Simulation summary

CaMo2O4 in Fd-3m by r2SCAN+U → lowest zone-center optical mode frequency found in either magnetic configuration 129 cm⁻¹, Γ-point spin-phonon shift 52 cm⁻¹